Simulation summary

orthorhombic Sc$_{4}$AsSe$_{3}$ [Cmmm] | r²SCAN | ΔE$_{hull}$: 9 meV/atom | atomization energy per atom: 5.11 eV per atom | electronic density of states at the Fermi level N(E$_{F}$): 0.52 per eV per atom | γ$_{bare}$: 9.76 mJ/(mol K²) | ρ: 4.98 g/cm³
orthorhombic La$_{2}$GeS$_{5}$ [Pbam] | r²SCAN | ΔE$_{hull}$: 120 meV/atom | atomization energy per atom: 4.96 eV per atom | electronic density of states at the Fermi level N(E$_{F}$): 0.04 per eV per atom | γ$_{bare}$: 0.80 mJ/(mol K²) | ρ: 4.85 g/cm³ [observed: La2GeS5 (monoclinic, P21/c): density 4.45 g/cm³]
orthorhombic YbRhB$_{4}$ [Pbam] | r²SCAN | ΔE$_{hull}$: 0.0 meV/atom | atomization energy per atom: 5.99 eV per atom | electronic density of states at the Fermi level N(E$_{F}$): 0.43 per eV per atom | γ$_{bare}$: 6.12 mJ/(mol K²) | ρ: 8.89 g/cm³ | ΔE$_{f}$ with SOC: -0.629 eV per atom
tetragonal Sr$_{2}$Ag$_{3}$ZnIn$_{4}$ [P$\bar{4}$m2] | r²SCAN | ΔE$_{hull}$: 47 meV/atom | atomization energy per atom: 2.67 eV per atom | electronic density of states at the Fermi level N(E$_{F}$): 0.45 per eV per atom | γ$_{bare}$: 10.6 mJ/(mol K²) | ρ: 6.77 g/cm³